Simulation summary

Compound & Symmetry & Method & Result \\
\hline
InRh(BO3)2 & R-3 & r2SCAN+rVV10 & cell volume (hexagonal axes) 290.7 Å³; number of atoms in the cell 30 \\
NbWMo & I4mm & r²SCAN & cell volume (Z = 2) 98.64 Å³ \\
MgHfN$_{2}$ & R-3m & GGA-PBEsol & cell volume (hexagonal axes, Z = 3) 132.5 Å³ \\
CaMgBiCl & R-3m & PBEsol+D3 & cell volume (hexagonal axes) 655.6 Å³; number of formula units Z 6; volume per atom 27.31 Å³ \\
SrPd & Pm-3m & GGA-PBE & cell volume 52.22 Å³; number of formula units Z 1 \\
SrNiN & Pnma & r²SCAN & cell volume (36 atoms) 625.0 Å³ \\
Cs2Tl3Br5 & C2/m & HSE & cell volume (Z = 2) 870.4 Å³ \\
Ba5Ti2N6 & P-1 & HSE & cell volume (Z = 2) 519.5 Å³ \\
Ba$_{2}$ScNbO$_{6}$ & Pmm2 & rSCAN & cell volume 141.0 Å³; number of atoms in the cell 10 \\
BaMgIn$_{3}$ & I-4m2 & M06-SX & cell volume 291.7 Å³; number of formula units Z 2 \\
SrMgPdSi$_{2}$ & I-4m2 & r²SCAN & cell volume (10 atoms) 197.7 Å³ \\
TlAlO$_{2}$ & Fd-3m & GGA-PBE & cell volume 530.6 Å³; number of formula units Z 8 \\